Task: estimate the r2SCAN+U result for NpVF6 (Fm-3m).
Answer: Np magnetic moment 2.72 μ_B and V magnetic moment 2.16 μ_B

Q: What does r2SCAN+U give for monoclinic Ag$_{3}$PuI$_{2}$F$_{6}$ (C2/m)?
A: The Pu magnetic moment is 2.79 μ_B.

Task: estimate the DFT (r2SCAN) result for cubic AlCr$_{5}$Se$_{8}$ (F-43m).
Answer: Al magnetic moment 0.03 μ_B

Q: What does DFT (r2SCAN) give for tetragonal Fe$_{2}$CuAl (I4/mmm)?
A: The Fe magnetic moment is 2.67 μ_B, the Cu magnetic moment is 0.04 μ_B and the Al magnetic moment is -0.10 μ_B.

Task: estimate the r2SCAN+rVV10 result for monoclinic PuHCl$_{6}$ (C2/c).
Answer: Pu magnetic moment 3.20 μ_B

Q: What does r2SCAN+U+rVV10 give for CrV3O10 (P-4m2)?
A: The Cr magnetic moment is 0.61 μ_B.

Task: estimate the DFT (r2SCAN) result for orthorhombic HfFe$_{6}$Zn$_{6}$ (Immm).
Answer: Hf magnetic moment -0.49 μ_B

Task: estimate the DFT (r2SCAN) result for monoclinic LaNiPuS$_{4}$ (P2$_{1}$/m).
Answer: Ni magnetic moment -0.77 μ_B and Pu magnetic moment 4.61 μ_B

Task: estimate the r2SCAN+U result for KLiNp2Br8 (P-1).
Answer: Np magnetic moment 3.76 μ_B

Q: What does DFT (r2SCAN) give for cubic YNi$_{4}$Ag (F-43m)?
A: The Y magnetic moment is -0.06 μ_B and the Ni magnetic moment is 0.42 μ_B.

Q: What does DFT (r2SCAN) give for AmI3O9 (P21/c)?
A: The Am magnetic moment is 5.48 μ_B.

Task: estimate the DFT (r2SCAN) result for tetragonal TiNiRh$_{4}$Zn$_{2}$ (P4/mmm).
Answer: Ti magnetic moment -0.16 μ_B, Ni magnetic moment 1.18 μ_B and Rh magnetic moment 0.37 μ_B

Task: estimate the r2SCAN+rVV10 result for orthorhombic Sr$_{2}$HgUS$_{5}$ (Cmc2$_{1}$).
Answer: U magnetic moment 1.89 μ_B

Q: What does DFT (r2SCAN) give for tetragonal Ni$_{8}$Cu (I4/mmm)?
A: The Cu magnetic moment is 0.04 μ_B.

Q: What does DFT (r2SCAN) give for hexagonal LiPuBi (P6$_{3}$/mmc)?
A: The Li magnetic moment is 0.05 μ_B, the Pu magnetic moment is 5.53 μ_B and the Bi magnetic moment is -0.11 μ_B.

Task: estimate the r2SCAN+rVV10 result for Cs2Ce2PuS6 (C2/m).
Answer: Ce magnetic moment 0.64 μ_B and Pu magnetic moment 4.61 μ_B

Task: estimate the DFT (r2SCAN) result for monoclinic FeTeSe (P2/m).
Answer: Se magnetic moment 0.04 μ_B

Task: estimate the DFT (r2SCAN) result for tetragonal Sc$_{2}$Ni$_{2}$Rh$_{4}$B (I4/mmm).
Answer: Sc magnetic moment -0.07 μ_B, Ni magnetic moment 0.59 μ_B and Rh magnetic moment 0.24 μ_B

Task: estimate the DFT (r2SCAN) result for hexagonal EuAgAs (P6$_{3}$/mmc).
Answer: Eu magnetic moment 6.89 μ_B and As magnetic moment -0.06 μ_B

Q: What does DFT (r2SCAN) give for tetragonal Co$_{4}$Ir (I4/m)?
A: The Co magnetic moment is 2.04 μ_B and the Ir magnetic moment is 0.88 μ_B.

Q: What does r2SCAN+rVV10 give for Ag3ReCl8 (C222)?
A: The Re magnetic moment is 1.64 μ_B.

Task: estimate the DFT (r2SCAN) result for tetragonal Rh$_{2}$AuIn (P4/mmm).
Answer: Rh magnetic moment 0.34 μ_B and Au magnetic moment 0.07 μ_B

Q: What does DFT (r2SCAN) give for monoclinic CoNi$_{4}$Ru (C2/m)?
A: The Co magnetic moment is 2.09 μ_B and the Ru magnetic moment is 1.46 μ_B.

Q: What does DFT (r2SCAN) give for cubic Cs$_{4}$CaPu$_{3}$O$_{12}$ (Im-3m)?
A: The Pu magnetic moment is 2.02 μ_B.